Calculations on LaLuSe3 [Cmcm] with r2SCAN+rVV10 yield a unit cell volume of 527.6 Å³ and a number of atoms in the cell of 20.
Calculations on Ag2ZnTiTe4 [I-4] with DFT (r2SCAN) yield a unit cell volume (16 atoms) of 493.0 Å³.
Calculations on Ta2MoPd [P4/mmm] with DFT (r2SCAN) yield a unit cell volume of 66.36 Å³ and a number of atoms in the cell of 4.
With DFT-PBEsol, we obtain for MgCd3STe3 [R3m] a cell volume (hexagonal axes) of 754.3 Å³, a number of formula units Z of 3 and a volume per atom of 31.43 Å³.